Simulation summary

In2Al2As3P (R3m) by GFN1-xTB (tight binding) -> cell volume V (hexagonal axes, 24 atoms) 572.6 Å³
orthorhombic W$_{2}$GeSi$_{3}$ (#65) by DFT (PBEsol) -> conventional cell volume 329.9 Å³, number of formula units Z 4
CdGeO$_{3}$ ilmenite (#148) by MACE-MPA-0 (machine-learned potential) -> cell volume (hexagonal axes) 354.5 Å³, number of formula units Z 6, volume per atom 11.82 Å³
monoclinic lanthanum zirconium oxide La$_{2}$Zr$_{2}$O$_{7}$ (#12) by TM -> conventional cell volume 395.4 Å³, number of formula units Z 2